DFT results

With r2SCAN, we obtain for Nb4C3S (space group P6_3/mmc) a lightness in the CIE L*a*b* color space of 84, a CIE a* of -5, a color parameter b* of 10 and a chroma (C*ab) of 11.
Calculations on ordered LaGe0.5Si1.5 (space group Imm2) with r2SCAN yield an imaginary part of the interband dielectric function at 3 eV of 15 and an imaginary part of the interband dielectric function at 5 eV of 7.9.
With r2SCAN, we obtain for intermetallic InGa12Al6 (space group R-3m) a bare plasma frequency ωpl of 5.81 eV, a root-mean-square Fermi velocity of 8.27 ×10⁵ m/s, a ρλ of 12.9 ×10⁻¹⁶ Ω m², a lowest free-carrier plasma energy of 5.48 eV, a highest plasma frequency ωp in any direction of 5.96 eV and a product of resistivity and electron mean free path along the most favourable axis of 12.3 ×10⁻¹⁶ Ω m².
With r2SCAN, we obtain for the lutetium nickel germanide LuNiGe2 (space group Cmcm) an unscreened intraband plasma energy of 4.74 eV, a lowest principal unscreened plasma frequency of 3.58 eV, an energy of the lowest-lying plasmon of 16.97 eV, a solar absorptivity of the opaque material of 44 %, a visible light transmittance of a 10 nm film of 26 % and a spectral width of the hyperbolic regime of 0.00 eV.
With HSE06, we obtain for Ti3NO2 (space group P-3m1) an average DOS within approximately ±0.2 eV of the Fermi level of 0.323 states/eV per atom.
With r2SCAN+rVV10, we obtain for Fm-3m GeTe(111) on I41/a CaZnF4(112) an ideal work of separation of 0.346 J/m2, a minimum interfacial distance of 2.19 Å and an interface dipole potential step ΔV of -0.166 eV.
With r2SCAN, we obtain for intermetallic YMgInGa (space group Pmmm) an Y 4d orbital occupancy per atom of 2.5, a normalized first moment of the occupied Y 4d projected density of states about EF of -1.92 eV, an In 5s orbital occupancy per atom of 1.2, a normalized first moment of the occupied In 5s projected density of states about EF of -5.67 eV, an In 5p orbital occupancy per atom of 2.4 and a normalized first moment of the occupied In 5p projected density of states about EF of -2.54 eV.
With r2SCAN+U, we obtain for Na4Y3MoO8 (space group R-3m) a computed bandgap of 3.5 eV.
With r2SCAN, we obtain for intermetallic YCuIn (space group P6_3/mmc) a partial DOS of Y 4d states at EF per eV and Y atom of 0.73, a partial DOS of Cu 3d states at EF per eV and Cu atom of 0.13, a partial DOS of In 5s states at EF per eV and In atom of 0.011 and a partial DOS of In 5p states at EF per eV and In atom of 0.50.
With r2SCAN, we obtain for LaRuRh2Ga4 (space group R-3m) an unscreened intraband plasma energy of 3.95 eV, a lowest principal unscreened plasma frequency of 2.01 eV, an energy of the lowest-lying plasmon of 16.05 eV, a solar absorptivity of the opaque material of 46 %, a visible light transmittance of a 10 nm film of 29 % and a spectral width of the hyperbolic regime of 0.00 eV.
Calculations on intermetallic Y3RhPt2Sn3 (space group P-62m) with r2SCAN yield a density of states at the Fermi level with spin-orbit coupling of 0.39 per eV per atom.
With HSE06+D3(BJ), we obtain for C3H6N2S (space group P2_1/c) (external pressure of 1 GPa) (remark: doubtful: the cells may differ in a second way, such as a distortion that only some of them made, so their differences needn't come from the stated change) a lowest zone-centre optic mode frequency (negative when imaginary) of -45.07 cm⁻¹.
Calculations on Nb4CuC2S (space group P-6m2) with r2SCAN yield a spectral width of the hyperbolic regime of 0.00 eV and an average interband ε₂ between 800 and 2500 nm of 58.
Calculations on Ag2As2Se5 (space group C2/m) (temp. 300 K) with r2SCAN+rVV10 yield a median heat-carrier MFP of 7.0 nm, a median heat-carrier speed of 1.4 km s⁻¹ and a median τ of heat-carrying phonons of 5.5 ps.
Calculations on the point defect Si_{N} in Al6C3N2 (space group R-3m) (optimal growth conditions for forming the defect) with r2SCAN with HSE06 band edges yield a defect formation energy at mid-gap of 3.24 eV.
With HSE06 with spin–orbit coupling, we obtain for the In0.5Ga0.5As0.9375P0.0625–In0.0625Al0.9375As heterointerface on InP(001) a CBM of In0.0625Al0.9375As relative to In0.5Ga0.5As0.9375P0.0625 of 0.629 eV, a VBM of In0.5Ga0.5As0.9375P0.0625 relative to In0.0625Al0.9375As of 0.333 eV, a computed band gap of In0.5Ga0.5As0.9375P0.0625 of 0.698 eV and a computed band gap of In0.0625Al0.9375As of 1.66 eV.
With r2SCAN+rVV10, we obtain for Te2Se (space group P6_3mc) an elastic stiffness C11 of 67.7 GPa, an elastic stiffness C12 of 23.9 GPa, an elastic stiffness C13 of 15.4 GPa, an elastic stiffness C33 of 30.5 GPa and an elastic stiffness C44 of 9.1 GPa.
With r2SCAN with spin–orbit coupling, we obtain for mobile electrons in silver bismuth scandium selenide Ag2BiScSe4 (space group P2/m) (remark: The undoped crystal's own electrons and holes change the coefficient by 10 μV/K or more up to 10¹⁸ per cm³ at 600 K and up to 10¹⁹ at 900 K, and the second set's often at heavier doping and lower temperature too. Those values hang on the gap, and on giving electrons and holes the same relaxation time. r2SCAN usually makes a gap too narrow. HSE06 gives these bands a gap of 0.70 eV) a peak τ-scaled power factor σS²/τ at 300 K of 21 ×10¹⁰ W/(m K² s), a peak τ-scaled power factor σS²/τ at 600 K of 52 ×10¹⁰ W/(m K² s) and a peak τ-scaled power factor σS²/τ at 900 K of 72 ×10¹⁰ W/(m K² s).
Calculations on dicobalt silicide (100) (Pnma)/AuSn4(001) (Ccce) with r2SCAN+rVV10 yield an ideal work of separation of 2.86 J/m2, a minimum interfacial distance of 2.46 Å and a work function difference (Co2Si minus AuSn4) of -0.27 eV.
With r2SCAN, we obtain for intermetallic Au4InPd7 (space group P-43m) (remark: doubtful: the cell and its end members may not have kept one structure) an enthalpy of mixing ΔH_mix from the Fm-3m end members AuIn2 and AuPd2 of -122.4 meV/atom.
Calculations on In3HfI7 (space group Cm) with r2SCAN+rVV10 yield an EFG Vzz (Hf) of 1.36 ×10²¹ V/m², a Hf quadrupolar asymmetry parameter ηQ of 0.05, a Hf quadrupolar coupling constant CQ (absolute value) of 111 MHz and a highest Hf NQR frequency of 23.8 MHz.
With r2SCAN, we obtain for intermetallic RuRh2PtGa4 (space group R-3m) a volume of 14 A^3/atom.
Calculations on intermetallic Ta2MoCo (space group P4/mmm) with r2SCAN yield an imaginary part of the interband dielectric function at 0.5 eV of 64, an imaginary part of the interband dielectric function at 0.75 eV of 26, an imaginary part of the interband dielectric function at 1 eV of 20, an imaginary part of the interband dielectric function at 1.25 eV of 23, an imaginary part of the interband dielectric function at 1.5 eV of 28 and an imaginary part of the interband dielectric function at 2 eV of 30.
Calculations on C6H18SSi2 (space group C2/c) (external pressure of 8 GPa) with r2SCAN+D3(BJ) yield an average electron effective mass of 0.58 mₑ.
With LDA, we obtain for the (010) surface plane of intermetallic Zr2CoNi (space group P2_1/m) (8.0-Å-thick slab) (remark: doubtful: it includes the strain energy of another functional's geometry) a surface energy of 2.2 J/m2.
Calculations on intermetallic MnFeRhGa (space group P-4m2) with r2SCAN yield an EFG Vzz (Fe) of 6.26 ×10²¹ V/m², a Fe quadrupolar asymmetry parameter ηQ of 0.84, an EFG Vzz (Rh) of 3.85 ×10²¹ V/m² and a Rh quadrupolar asymmetry parameter ηQ of 0.55.
Calculations on MnP2O7 (space group P-1) with HSE06 yield a computed bandgap of 3.6 eV.
Calculations on the chromium ruthenium zinc nitride CrRu2ZnN (space group P4/mmm) with r2SCAN (remark: without LO-TO splitting) yield a highest phonon wavenumber at q = 0 (without LO–TO splitting) of 545 cm⁻¹.
Calculations on intermetallic Ta3W4 (space group I4/mmm) with r2SCAN yield a Fermi-level density of states of 0.51 per eV per atom.
Calculations on CaLaSn2 (space group Amm2) with r2SCAN yield an elastic stiffness C44 of 22.3 GPa, an elastic stiffness C55 of 19.0 GPa and an elastic stiffness C66 of 48.4 GPa.
Calculations on rhodium(111)/lanthanum oxyorthosilicate (−101) with r2SCAN+rVV10 yield an interfacial spacing d of 2.00 Å.
With r2SCAN, we obtain for the (1-11) surface plane of ordered TiGe0.125Si0.875 (space group P-1) (terminated by 4 Si, with 4 Ti beneath) a work function φ of 4.4 eV.